H3PO4 (P21/c); PBEsol; ΔE_f: -1.62 eV/atom [observed: formation enthalpy = -1279 kJ/mol (monoclinic)]
Pd5B2(100) on a Ga2AsP(100) [zincblende (110)] substrate; r2SCAN+rVV10 (remark: this method failed a lab check: work of separation); interface separation energy: 1.85 J m-2